First-principles data

r²SCAN predicts that TiCrIr2 in I4/mmm has a unit cell volume (Z = 2) of 114.5 Å³. r²SCAN gives Sc6Fe3Zn3BC2 in C2/m a unit-cell volume (Z = 2) of 458.9 Å³.